Computed values

[r²SCAN+rVV10 with HSE06 band edges] I4/mmm BaO2(001) on I41/a CaMoO4(001): valence offset (film less substrate) = 2.53 eV, conduction offset (film less substrate) = 1.57 eV
[r²SCAN+rVV10 with HSE06 band edges] film of rhombohedral CaPdF6(01-12) on hexagonal ZnO(11-20): valence offset (film less substrate) = -2.52 eV, conduction offset (film less substrate) = -0.608 eV
[r²SCAN+rVV10 with HSE06 band edges] film of cubic SiGe(110) on cubic GaP(110) (remark: not checked against measurements): valence offset (film less substrate) = 0.90 eV
[r²SCAN+rVV10 with HSE06 band edges] film of tetragonal ThOS(001) on rhombohedral CdCl2(0001): valence offset (film less substrate) = 2.21 eV, conduction offset (film less substrate) = -0.80 eV
[r²SCAN+rVV10 with HSE06 band edges] R-3m AgScO2(01-12) on F-43m BeSe(100): valence offset (film less substrate) = -1.08 eV, conduction offset (film less substrate) = -0.90 eV
[r²SCAN+rVV10 with HSE06 band edges] film of α-Cr2O3(01-12) on trigonal AlPO4(10-10), fit 2: valence offset (film less substrate) = 4.15 eV, conduction offset (film less substrate) = 0.856 eV
[r²SCAN+rVV10 with HSE06 band edges] F-43m GaAs(110) on Fm-3m MgSe(100): valence offset (film less substrate) = 1.32 eV, conduction offset (film less substrate) = 0.0848 eV
[r²SCAN+rVV10 with HSE06 band edges] film of cubic GaAs(100) on orthorhombic AlInN2(100) [wurtzite (11-20)]: valence offset (film less substrate) = 1.03 eV, conduction offset (film less substrate) = -0.18 eV
[r²SCAN+rVV10 with HSE06 band edges] film of cubic BaF2(110) on monoclinic AlNbO4(110): valence offset (film less substrate) = -2.38 eV, conduction offset (film less substrate) = 1.34 eV
[r²SCAN+rVV10 with HSE06 band edges] film of rhombohedral Sr3P2O8(0001) on olivine-type BeAl2O4(100): valence offset (film less substrate) = -0.04 eV, conduction offset (film less substrate) = -0.92 eV
[r²SCAN+rVV10 with HSE06 band edges] film of orthorhombic MoO3(100) on orthorhombic MgTi2O5(001): valence offset (film less substrate) = -2.20 eV, conduction offset (film less substrate) = -3.44 eV
[r²SCAN+rVV10 with HSE06 band edges] Pnma Sn2S3(001) on P-3m1 CaMg2As2(0001): valence offset (film less substrate) = -0.79 eV, conduction offset (film less substrate) = -1.40 eV
[r²SCAN+rVV10 with HSE06 band edges] Fd-3m Si(100) on Pnnm RuP2(101): valence offset (film less substrate) = 0.286 eV, conduction offset (film less substrate) = 0.356 eV
[r²SCAN+rVV10 with HSE06 band edges] Fm-3m NdN(100) on Pmc21 AlGaN2(010) [wurtzite (10-10)] (remark: 4f levels left out): valence offset (film less substrate) = 1.40 eV, conduction offset (film less substrate) = -2.49 eV
[r²SCAN+rVV10] I-42d CdSnP2(110) on P-4m2 AlGaAs2(112) [zincblende (110)], fit 3 (remark: not checked against measurements): valence offset (film less substrate) = -0.03 eV, conduction offset (film less substrate) = -0.57 eV
[r²SCAN+rVV10 with HSE06 band edges] F-43m AlSb(100) on Fm-3m LiBr(100): valence offset (film less substrate) = 3.59 eV, conduction offset (film less substrate) = -0.987 eV
[r²SCAN+rVV10 with HSE06 band edges] film of cubic SrO(100) on orthorhombic AlInN2(010) [wurtzite (10-10)]: valence offset (film less substrate) = -1.11 eV, conduction offset (film less substrate) = 1.15 eV
[r²SCAN+rVV10 with HSE06 band edges] film of trigonal ZrS2(0001) on monoclinic BiVO4(110): valence offset (film less substrate) = -0.260 eV, conduction offset (film less substrate) = -1.73 eV
[r²SCAN+rVV10 with HSE06 band edges] film of cubic MgTe2(110) on orthorhombic YAlO3(100): valence offset (film less substrate) = 3.84 eV, conduction offset (film less substrate) = -1.77 eV
[r²SCAN+rVV10 with HSE06 band edges] film of orthorhombic MgTe2O5(010) on monoclinic SrGeO3(11-1): valence offset (film less substrate) = 1.47 eV, conduction offset (film less substrate) = -0.53 eV
[r²SCAN+rVV10 with HSE06 band edges] film of orthorhombic Sb2Se3(100) on monoclinic XeF4(10-2): valence offset (film less substrate) = 1.83 eV, conduction offset (film less substrate) = -1.48 eV
[r²SCAN+rVV10 with HSE06 band edges] film of orthorhombic P(010) on cubic LaAlO3(110): valence offset (film less substrate) = 2.66 eV, conduction offset (film less substrate) = -1.82 eV
[r²SCAN+rVV10 with HSE06 band edges] P63mc BeO(10-10) on Fdd2 Ag2O3(110): valence offset (film less substrate) = -1.02 eV, conduction offset (film less substrate) = 6.88 eV
[r²SCAN+rVV10 with HSE06 band edges] film of tetragonal AlInAs2(100) [zincblende (110)] on perovskite LaRhO3(001): valence offset (film less substrate) = 1.18 eV, conduction offset (film less substrate) = 0.44 eV
[HSE06] F-43m BeTe(100) on P-4m2 InGaP2(001) [zincblende (100)], fit 4 (remark: not checked against measurements): valence offset (film less substrate) = 0.56 eV, conduction offset (film less substrate) = 1.14 eV
[r²SCAN+rVV10 with HSE06 band edges] P-3m1 Mg3Sb2(0001) on Fm-3m ScN(100): valence offset (film less substrate) = 1.12 eV, conduction offset (film less substrate) = 0.72 eV
[r²SCAN+rVV10 with HSE06 band edges] film of perovskite YScO3(100) on cubic Cu3TaS4(110): valence offset (film less substrate) = -1.53 eV, conduction offset (film less substrate) = 1.92 eV
[r²SCAN+rVV10 with HSE06 band edges] film of cubic SrF2(110) on cubic La2O3(110): valence offset (film less substrate) = -3.32 eV, conduction offset (film less substrate) = 0.845 eV
[r²SCAN+rVV10 with HSE06 band edges] film of M'-GdTaO4(001) on cubic Si(110) (remark: 4f levels left out): valence offset (film less substrate) = -3.47 eV, conduction offset (film less substrate) = 1.01 eV
[r²SCAN+rVV10 with HSE06 band edges] film of cubic Rb2SnCl6(111) on cubic PbS(111): valence offset (film less substrate) = -3.64 eV
[r²SCAN+rVV10 with HSE06 band edges] film of rhombohedral MgCN2(01-12) on hexagonal WSe2(0001): valence offset (film less substrate) = -1.05 eV, conduction offset (film less substrate) = 2.56 eV
[r²SCAN+rVV10 with HSE06 band edges] film of rhombohedral CdCl2(0001) on rhombohedral RbHoSe2(10-14) (remark: 4f levels left out): valence offset (film less substrate) = -4.02 eV, conduction offset (film less substrate) = -1.72 eV